Calculated properties

orthorhombic Zn2CdO3 (space group No. 36) by SevenNet-l3i5 (machine-learned potential) -> volume of the conventional unit cell (24 atoms) 330.9 Å³
orthorhombic CsPbF5 (space group No. 74) by r²SCAN -> volume of the conventional unit cell (28 atoms) 610.7 Å³
SrIrIn (space group P4/nmm) by r²SCAN -> volume of the conventional unit cell 158.8 Å³, number of formula units Z 2
In6GaPAs6 (space group R3m) by r2SCAN+D3(BJ)-ATM -> volume of the conventional unit cell (hexagonal axes, 42 atoms) 1134 Å³, volume per atom 26.99 Å³